| Formula | Space group | Theory | Result |
|---|---|---|---|
| LaAu9Sn2 | R-3m | DFT (r2SCAN) | interband part of Im ε(ω) at a photon energy of 3 eV 13; interband part of Im ε(ω) at a photon energy of 5 eV 6.8 |
| Ba₂NbS₄ | I4/mmm | r2SCAN+rVV10 | 5p orbital population per Ba atom (occupied states) 6.0; occupied Ba 5p band center relative to the Fermi level -13.27 eV; 4d orbital population per Nb atom (occupied states) 4.0; 3p orbital population per S atom (occupied states) 5.0; occupied S 3p band center relative to the Fermi level -3.19 eV |